## Nb2SiTe4 (space group P21/c), temperature: 600, bands: hse06, carriers: electrons, doping: 19
AMSET without the carriers' screening of phonons (r2SCAN's bands fitted to HSE06's, with spin-orbit coupling) results
Seebeck coefficient with 10¹⁹ electrons per cm³ at 600 K by AMSET: -342 μV/K
peak power factor with electrons at 600 K by AMSET: 47.7 μW/(cm K²)
peak power factor with electrons at 600 K by AMSET along the best axis: 94.8 μW/(cm K²)
ratio of the best axis's peak power factor with electrons at 600 K by AMSET to the worst axis's at that doping: 33.2
peak figure of merit with electrons at 600 K for an assumed lattice: 1.55